DFT results

According to GGA-PBE, La4Y2O9 in C2/m has a cell volume of 483.3 Å³ and a number of atoms in the cell of 30.
At the r²SCAN level, Mn15RuN16 in Im-3m shows a cell volume (64 atoms) of 589.4 Å³.
At the r²SCAN level, CsPu2O8 in P1 shows a cell volume of 218.7 Å³ and a number of formula units Z of 1.
At the GGA-PBEsol level, Cu2SiS3 in Imm2 shows a cell volume of 204.9 Å³ and a number of atoms in the cell of 12.